Compound; Space group; Theory; Line resistivity at 8 nm linewidth and 300 K (square cross-section) [μΩ·cm]
CaTi2N3; P-3m1; GGA-PBEsol; 57.0
AlYGe; Cmcm; GGA-PBEsol; 31.3
TiP-type HfP; P6₃/mmc; GGA-PBEsol; 44.7
InCuPt₂; P4/mmm; GGA-PBEsol; 18.4
Pd₂SrP₂; I4/mmm; GGA-PBEsol; 21.6
anti-CdI2-type Ti₂O; -; GGA-PBEsol; 25.0
BePd₂; I4/mmm; GGA-PBEsol; 10.3